Calculations on a TiAlN2(001) [rock salt (100)]/PbF2(111) junction with r2SCAN+rVV10 yield a shortest distance across of 1.71 Å and an interface dipole of -0.59 eV.
With r2SCAN+rVV10, we obtain for Pn-3m SiC2N4(111) on R-3m RbYS2(10-14) a shortest distance across of 2.08 Å and an interface dipole of 1.02 eV.